- Mg3Ir4Sn (Pmmm, no. 47): r2SCAN width of the energy range where the principal components of Re ε differ in sign 0.00 eV, average interband ε₂ between 800 and 2500 nm 15